Mg2SCl2 (space group P-3m1, #164) by r2SCAN+rVV10 => ΔE_hull 3 meV atom⁻¹, atomisation energy per atom 3.88 eV atom⁻¹, ρ 2.48 g/cm3
K3Sc3PaS8 (space group R-3m, #166) by r2SCAN+rVV10 => ΔE_hull 21 meV atom⁻¹, atomisation energy per atom 5.14 eV atom⁻¹, ρ 3.29 g/cm3, formation enthalpy with spin-orbit coupling -2.012 eV atom⁻¹
Tl2CrPu3O12 (space group C2/m) by r2SCAN+U => ΔE_hull 213 meV atom⁻¹, ρ 8.25 g/cm3
Cs6CdF8 (space group R-3, #148) by r²SCAN => ΔE_hull 49 meV atom⁻¹, atomisation energy per atom 3.59 eV atom⁻¹, ρ 4.88 g/cm3
NdY2In3Se6 (space group C2/m, #12) by r2SCAN+rVV10 (remark: 4f levels left out) => ΔE_hull 59 meV atom⁻¹, ρ 5.51 g/cm3
K2ZnMnF6 (space group Fm-3m, #225) by r2SCAN+U => ΔE_hull 1 meV atom⁻¹, ρ 3.71 g/cm3
Rb3La2UTe6 (space group C2/m, #12) by r2SCAN+rVV10 => ΔE_hull 0.0 meV atom⁻¹, atomisation energy per atom 4.24 eV atom⁻¹, ρ 5.32 g/cm3, formation enthalpy with spin-orbit coupling -1.560 eV atom⁻¹
Cd4BeSe5 (space group I-4) by r2SCAN+rVV10 => ΔE_hull 15 meV atom⁻¹, atomisation energy per atom 3.03 eV atom⁻¹, ρ 5.54 g/cm3